DFT results

| Crystal | Space group | Functional | Unit-cell volume [Å³] | Number of formula units Z |
|---|---|---|---|---|
| vanadium cobalt nickel silicide (VCoNi2Si5) | Imm2 | r²SCAN+rVV10 | 231.7 | 2 |